First-principles data

At the GGA-PBEsol level, Pb$_{4}$Cd$_{2}$Te$_{5}$Se (#12) (biaxial ε$_{∥}$ = -3%, (001) plane) shows an energy relative to the unstrained cell of 10.87 meV/atom and a mean in-plane stress, positive in tension of -1.962 GPa. According to SCAN, TiPt2Al (P4/mmm) (-3% biaxial strain in the (001) plane) (remark: doubtful) has an energy relative to the unstrained cell of 19.38 meV/atom. At the HISS+SOC level, intermetallic Zr$_{8}$AgAuIn$_{2}$ (#12) (biaxial ε$_{∥}$ = +2%, (001) plane) (remark: doubtful) shows an energy relative to the unstrained cell of -1.070 meV/atom. According to HSE12s, intermetallic MgPtPd$_{2}$ (#123) (biaxial ε$_{∥}$ = -2%, (001) plane) (remark: doubtful) has an energy relative to the unstrained cell of 5.229 meV/atom. According to r²SCAN+D3(BJ), HfPtSe$_{3}$Te (#156) (biaxial ε$_{∥}$ = +0.75%, (0001) plane) has an energy relative to the unstrained cell of 1.314 meV/atom and a mean in-plane stress, positive in tension of 1.102 GPa. At the GGA-PBEsol level, the strontium calcium oxide SrCa$_{4}$O$_{5}$ (#12) (biaxial ε$_{∥}$ = +1.6%, (001) plane) shows an energy relative to the unstrained cell of 5.059 meV/atom and a mean in-plane stress, positive in tension of 3.464 GPa. At the Hartree-Fock level, K2AgIrCl6 (#164) (uniaxially strained by +1% along [1-100]) shows an energy relative to the unstrained cell of 0.078 meV/atom and a uniaxial stress, positive in tension of 0.089 GPa. According to PET-OMat-S (machine-learned potential), intermetallic ScZrRuFe (#216) (ε$_{biax}$ = -2.25% in the (001) plane, all other strains zero) has an energy relative to the unstrained cell of 18.70 meV/atom and a mean in-plane stress, positive in tension of -8.675 GPa. At the AM05 level, chalcopyrite magnesium silicon phosphide (ε_[110] = +2%, uniaxial) shows an energy relative to the unstrained cell of 1.737 meV/atom and a uniaxial stress, positive in tension of 1.298 GPa. According to r²SCAN, intermetallic Hf$_{4}$PtPd (#123) (ε = +2.4% along [001], all other strain components zero) (remark: doubtful) has an energy relative to the unstrained cell of 5.894 meV/atom. According to LDA, Hf2SnSe6 (P-3m1) (+0.5% biaxial strain in the (0001) plane) has an energy relative to the unstrained cell of 0.530 meV/atom and a mean in-plane stress, positive in tension of 0.712 GPa. At the r²SCAN level, KLa2NbO6 (C2/m) (-1.5% biaxial strain in the (010) plane) shows an energy relative to the unstrained cell of 4.761 meV/atom and a mean in-plane stress, positive in tension of -3.310 GPa. At the CHGNet 0.3.0+D3(BJ) (machine-learned potential) level, the zinc cadmium selenide ZnCdSe$_{4}$ (#14) (shear strain of +4.5% between the [001] and [010] directions) shows an energy relative to the unstrained cell of 0.865 meV/atom and a shear stress of 0.244 GPa. At the GGA-PBEsol level, the beryllium mercury zinc selenide Be$_{2}$HgZnSe$_{4}$ (#8) (shear strain of +5.4% between the [100] and [010] directions) shows an energy relative to the unstrained cell of 4.790 meV/atom and a shear stress of 1.354 GPa. According to LDA, La$_{4}$Se$_{3}$O$_{4}$ (#38) (biaxial ε$_{∥}$ = -0.8%, (010) plane) has an energy relative to the unstrained cell of 1.327 meV/atom and a mean in-plane stress, positive in tension of -1.341 GPa. According to r²SCAN+D3(BJ), rhombohedral tungsten disulfide (shear strain of +1.5% between the [1$\bar{1}$00] and [11$\bar{2}$0] directions) has an energy relative to the unstrained cell of 1.257 meV/atom and a shear stress of 1.485 GPa.